DFT results

- BaMgS4Sn [I-4]: DFT-r2SCAN DOS effective mass of electrons mde 0.78 mₑ, effective electron mass mn* in the direction of lowest mass 0.71 mₑ, electron effective mass in the heaviest direction 0.86 mₑ, energy of the next band above the CBM at the same k-point, relative to the CBM 1.82 eV, hole density-of-states effective mass 1.76 mₑ, smallest principal effective mass of holes 1.58 mₑ
- Ge2P2Se6 [R-3]: r²SCAN+rVV10 DOS effective mass of electrons mde 0.72 mₑ, effective electron mass mn* in the direction of lowest mass 0.30 mₑ, electron effective mass in the heaviest direction 3.18 mₑ, energy of the next band above the CBM at the same k-point, relative to the CBM 1.09 eV, hole density-of-states effective mass 4.52 mₑ, smallest principal effective mass of holes 0.69 mₑ
- Cu3Li3Se8V2 [R3m]: DFT-r2SCAN DOS effective mass of electrons mde 6.461 mₑ, effective electron mass mn* in the direction of lowest mass 3.44 mₑ, electron effective mass in the heaviest direction 3.47 mₑ, energy of the next band above the CBM at the same k-point, relative to the CBM 0.00 eV, hole density-of-states effective mass 3.988 mₑ, smallest principal effective mass of holes 1.187 mₑ
- hexagonal K3Sb: r²SCAN+rVV10 DOS effective mass of electrons mde 0.18 mₑ, effective electron mass mn* in the direction of lowest mass 0.15 mₑ, electron effective mass in the heaviest direction 0.20 mₑ, energy of the next band above the CBM at the same k-point, relative to the CBM 2.08 eV, hole density-of-states effective mass 25.00 mₑ, smallest principal effective mass of holes 2.67 mₑ
- HfNBr [Pmmn]: r²SCAN+D4 DOS effective mass of electrons mde 1.41 mₑ, minimum energy separation to the next conduction band for states near the CBM 1.07 eV, effective electron mass mn* in the direction of lowest mass 0.32 mₑ, energy of the next band above the CBM at the same k-point, relative to the CBM 1.16 eV, hole density-of-states effective mass 1.36 mₑ, closest approach in energy of the top valence band to the next lower band around the VBM 0.65 eV
- AgCl5Cs2Pd [P4/mmm]: DFT-r2SCAN DOS effective mass of electrons mde 0.507 mₑ, effective electron mass mn* in the direction of lowest mass 0.501 mₑ, electron effective mass in the heaviest direction 0.556 mₑ, energy of the next band above the CBM at the same k-point, relative to the CBM 4.34 eV, hole density-of-states effective mass 1.19 mₑ, smallest principal effective mass of holes 0.573 mₑ
- ordered Hg0.5Zn0.5I2 [P-4m2]: DFT-r2SCAN DOS effective mass of electrons mde 0.28 mₑ, effective electron mass mn* in the direction of lowest mass 0.29 mₑ, electron effective mass in the heaviest direction 0.33 mₑ, energy of the next band above the CBM at the same k-point, relative to the CBM 1.37 eV, hole density-of-states effective mass 2.84 mₑ, smallest principal effective mass of holes 1.01 mₑ
- α-GeSe [Pnma]: r²SCAN+D4 DOS effective mass of electrons mde 0.14 mₑ, minimum energy separation to the next conduction band for states near the CBM 1.01 eV, effective electron mass mn* in the direction of lowest mass 0.05 mₑ, electron effective mass in the heaviest direction 0.65 mₑ, energy of the next band above the CBM at the same k-point, relative to the CBM 1.08 eV, hole density-of-states effective mass 0.32 mₑ
- LaCrO3 [R-3c]: r²SCAN+U+rVV10 DOS effective mass of electrons mde 6.36 mₑ, minimum energy separation to the next conduction band for states near the CBM 0.00 eV, effective electron mass mn* in the direction of lowest mass 0.95 mₑ, electron effective mass in the heaviest direction 1.06 mₑ, energy of the next band above the CBM at the same k-point, relative to the CBM 0.86 eV, hole density-of-states effective mass 8.67 mₑ
- Cd2SnF6 [P-31m]: r²SCAN+rVV10 DOS effective mass of electrons mde 0.64 mₑ, effective electron mass mn* in the direction of lowest mass 0.58 mₑ, electron effective mass in the heaviest direction 0.69 mₑ, energy of the next band above the CBM at the same k-point, relative to the CBM 3.31 eV, hole density-of-states effective mass 1.95 mₑ, smallest principal effective mass of holes 1.20 mₑ
- cubic Cs3Sb: r²SCAN+rVV10 DOS effective mass of electrons mde 0.87 mₑ, effective electron mass mn* in the direction of lowest mass 0.50 mₑ, electron effective mass in the heaviest direction 0.50 mₑ, energy of the next band above the CBM at the same k-point, relative to the CBM 0.00 eV, hole density-of-states effective mass 3.11 mₑ, smallest principal effective mass of holes 0.96 mₑ
- GaITe [Pmn2_1]: r²SCAN+rVV10 DOS effective mass of electrons mde 0.64 mₑ, effective electron mass mn* in the direction of lowest mass 0.21 mₑ, electron effective mass in the heaviest direction 0.68 mₑ, energy of the next band above the CBM at the same k-point, relative to the CBM 0.15 eV, hole density-of-states effective mass 1.56 mₑ, smallest principal effective mass of holes 0.33 mₑ
- Ga2Te3 [Imm2]: r²SCAN+rVV10 DOS effective mass of electrons mde 0.72 mₑ, effective electron mass mn* in the direction of lowest mass 0.16 mₑ, electron effective mass in the heaviest direction 0.79 mₑ, energy of the next band above the CBM at the same k-point, relative to the CBM 0.25 eV, hole density-of-states effective mass 1.06 mₑ, smallest principal effective mass of holes 0.25 mₑ; vs experiment: Ga2Te3 (α, cubic, F-43m): electron mass 0.39 m_e, hole mass 0.23 m_e
- spinel CdS4Y2: DFT-r2SCAN DOS effective mass of electrons mde 0.27 mₑ, effective electron mass mn* in the direction of lowest mass 0.28 mₑ, electron effective mass in the heaviest direction 0.28 mₑ, energy of the next band above the CBM at the same k-point, relative to the CBM 1.16 eV, hole density-of-states effective mass 2.77 mₑ, smallest principal effective mass of holes 1.09 mₑ
- Ba2Mn2Sb2O [P63/mmc]: r²SCAN+rVV10 DOS effective mass of electrons mde 1.02 mₑ, effective electron mass mn* in the direction of lowest mass 0.39 mₑ, electron effective mass in the heaviest direction 1.14 mₑ, energy of the next band above the CBM at the same k-point, relative to the CBM 0.00 eV, hole density-of-states effective mass 1.85 mₑ, smallest principal effective mass of holes 0.65 mₑ
- Cu3Se3TaTe [R3m]: DFT-r2SCAN DOS effective mass of electrons mde 2.627 mₑ, effective electron mass mn* in the direction of lowest mass 1.053 mₑ, electron effective mass in the heaviest direction 1.091 mₑ, energy of the next band above the CBM at the same k-point, relative to the CBM 0.60 eV, hole density-of-states effective mass 1.06 mₑ, smallest principal effective mass of holes 0.609 mₑ
- Cl3Ga5Te6 [Pm]: r²SCAN+rVV10 DOS effective mass of electrons mde 1.05 mₑ, effective electron mass mn* in the direction of lowest mass 0.19 mₑ, electron effective mass in the heaviest direction 5.70 mₑ, energy of the next band above the CBM at the same k-point, relative to the CBM 0.19 eV, hole density-of-states effective mass 2.87 mₑ, smallest principal effective mass of holes 0.26 mₑ
- AsIr2SbZr2 [P-4m2]: r²SCAN+rVV10 DOS effective mass of electrons mde 0.23 mₑ, effective electron mass mn* in the direction of lowest mass 0.23 mₑ, electron effective mass in the heaviest direction 0.30 mₑ, energy of the next band above the CBM at the same k-point, relative to the CBM 0.56 eV, hole density-of-states effective mass 1.80 mₑ, smallest principal effective mass of holes 0.56 mₑ
- delafossite AgO2Sc: DFT-r2SCAN DOS effective mass of electrons mde 0.79 mₑ, effective electron mass mn* in the direction of lowest mass 0.30 mₑ, electron effective mass in the heaviest direction 1.33 mₑ, energy of the next band above the CBM at the same k-point, relative to the CBM 2.15 eV, hole density-of-states effective mass 4.05 mₑ, smallest principal effective mass of holes 0.82 mₑ
- Mg2S4Sn [I-4]: DFT-r2SCAN DOS effective mass of electrons mde 0.35 mₑ, effective electron mass mn* in the direction of lowest mass 0.34 mₑ, electron effective mass in the heaviest direction 0.43 mₑ, energy of the next band above the CBM at the same k-point, relative to the CBM 1.17 eV, hole density-of-states effective mass 8.22 mₑ, smallest principal effective mass of holes 1.30 mₑ
- CaO6SnTe [P312]: DFT-r2SCAN DOS effective mass of electrons mde 0.44 mₑ, effective electron mass mn* in the direction of lowest mass 0.40 mₑ, electron effective mass in the heaviest direction 0.55 mₑ, energy of the next band above the CBM at the same k-point, relative to the CBM 3.17 eV, hole density-of-states effective mass 7.88 mₑ, smallest principal effective mass of holes 3.11 mₑ
- BaCrLaS4 [I4mm]: r²SCAN+rVV10 DOS effective mass of electrons mde 1.22 mₑ, effective electron mass mn* in the direction of lowest mass 0.35 mₑ, energy of the next band above the CBM at the same k-point, relative to the CBM 0.74 eV, hole density-of-states effective mass 6.18 mₑ, smallest principal effective mass of holes 1.10 mₑ, hole effective mass in the heaviest direction 2.98 mₑ
- MoAsTe2 [P-3m1]: DFT-r2SCAN DOS effective mass of electrons mde 4.70 mₑ, effective electron mass mn* in the direction of lowest mass 0.71 mₑ, electron effective mass in the heaviest direction 2.00 mₑ, energy of the next band above the CBM at the same k-point, relative to the CBM 0.38 eV, hole density-of-states effective mass 2.38 mₑ, smallest principal effective mass of holes 1.45 mₑ
- O4SiTl4 [I4_1/a]: DFT-r2SCAN DOS effective mass of electrons mde 0.85 mₑ, effective electron mass mn* in the direction of lowest mass 0.54 mₑ, electron effective mass in the heaviest direction 0.58 mₑ, energy of the next band above the CBM at the same k-point, relative to the CBM 0.35 eV, hole density-of-states effective mass 3.58 mₑ, smallest principal effective mass of holes 0.74 mₑ
- In4SSeTe4 [Pc]: r²SCAN+rVV10 DOS effective mass of electrons mde 0.17 mₑ, effective electron mass mn* in the direction of lowest mass 0.17 mₑ, electron effective mass in the heaviest direction 0.19 mₑ, energy of the next band above the CBM at the same k-point, relative to the CBM 0.19 eV, hole density-of-states effective mass 1.06 mₑ, smallest principal effective mass of holes 0.40 mₑ
- Ba4O12Ta2TiZn [P4/mmm]: DFT-r2SCAN DOS effective mass of electrons mde 1.67 mₑ, effective electron mass mn* in the direction of lowest mass 0.43 mₑ, energy of the next band above the CBM at the same k-point, relative to the CBM 0.82 eV, hole density-of-states effective mass 3.02 mₑ, smallest principal effective mass of holes 0.57 mₑ, hole effective mass in the heaviest direction 15.66 mₑ
- Cl4Cs3Tl [Fmm2]: DFT-r2SCAN DOS effective mass of electrons mde 2.084 mₑ, effective electron mass mn* in the direction of lowest mass 0.742 mₑ, electron effective mass in the heaviest direction 23.416 mₑ, energy of the next band above the CBM at the same k-point, relative to the CBM 0.12 eV, hole density-of-states effective mass 1.957 mₑ, smallest principal effective mass of holes 0.919 mₑ
- Sb2O3 [Iba2]: DFT-r2SCAN DOS effective mass of electrons mde 0.57 mₑ, effective electron mass mn* in the direction of lowest mass 0.50 mₑ, electron effective mass in the heaviest direction 0.67 mₑ, energy of the next band above the CBM at the same k-point, relative to the CBM 1.13 eV, hole density-of-states effective mass 1.11 mₑ, smallest principal effective mass of holes 0.98 mₑ
- Br2CrPb2S2 [I4/mmm]: r²SCAN+rVV10 DOS effective mass of electrons mde 0.34 mₑ, effective electron mass mn* in the direction of lowest mass 0.29 mₑ, electron effective mass in the heaviest direction 0.45 mₑ, energy of the next band above the CBM at the same k-point, relative to the CBM 0.45 eV, hole density-of-states effective mass 2.53 mₑ, smallest principal effective mass of holes 0.77 mₑ
- CaH4O2Y2 [I4/mmm]: DFT-r2SCAN DOS effective mass of electrons mde 2.52 mₑ, effective electron mass mn* in the direction of lowest mass 0.78 mₑ, energy of the next band above the CBM at the same k-point, relative to the CBM 0.74 eV, hole density-of-states effective mass 0.42 mₑ, smallest principal effective mass of holes 0.40 mₑ, hole effective mass in the heaviest direction 0.44 mₑ
- BrIPdSe [P-1]: r²SCAN+rVV10 DOS effective mass of electrons mde 1.107 mₑ, effective electron mass mn* in the direction of lowest mass 0.422 mₑ, electron effective mass in the heaviest direction 1.802 mₑ, energy of the next band above the CBM at the same k-point, relative to the CBM 0.25 eV, hole density-of-states effective mass 1.784 mₑ, smallest principal effective mass of holes 0.359 mₑ
- AgInSTe [I2_12_12_1]: r²SCAN+rVV10 DOS effective mass of electrons mde 0.10 mₑ, effective electron mass mn* in the direction of lowest mass 0.10 mₑ, electron effective mass in the heaviest direction 0.13 mₑ, energy of the next band above the CBM at the same k-point, relative to the CBM 1.98 eV, hole density-of-states effective mass 1.69 mₑ, smallest principal effective mass of holes 0.90 mₑ